Calculated properties

When n-type conduction in Td-tungsten ditelluride is calculated with r2SCAN with spin–orbit coupling (remark: The undoped crystal's own electrons and holes change the coefficient by 10 μV/K or more up to 10²⁰ per cm³ at 300 K, up to 10²⁰ at 600 K and up to 10²¹ at 900 K, and the second set's often at heavier doping and lower temperature too. Those values hang on the overlap, and on giving electrons and holes the same relaxation time. r2SCAN can close a real gap. HSE06 gives these bands no gap), the Seebeck coefficient S at T = 900 K and doping concentration 1e+18 cm⁻³ is -31 μV K⁻¹, the Seebeck coefficient S at T = 900 K and doping concentration 1e+19 cm⁻³ is -33 μV K⁻¹, the Seebeck coefficient S at T = 900 K and doping concentration 1e+20 cm⁻³ is -47 μV K⁻¹ and the Seebeck coefficient S at T = 900 K and doping concentration 1e+21 cm⁻³ is -74 μV K⁻¹.

When Ni2C in R-3m is calculated with DFT-r2SCAN, the net magnetization is 0.47 μB/atom.